Calculated properties

Calculations on SbCl5·H2O [P1] with optB86b-vdW yield a formation energy of -0.82 eV per atom.
Calculations on SrMnO3 [Pm-3m] with r2SCAN yield a formation energy of -2.59 eV per atom.